First-principles data

MgPd3Pt2 (P21/m) was studied in DFT (r2SCAN), where its states at Fermi level with spin-orbit coupling equals 0.88 per eV per atom.
A F_{O} center in orthorhombic ZnGa2O4 (No. 74) (Wyckoff site 8h, x = 0, y = 0.01, z = 0.24, growth conditions giving the lowest defect formation energy) was studied in r²SCAN with HSE06 band edges, where its formation energy with Fermi level in mid gap equals -0.62 eV.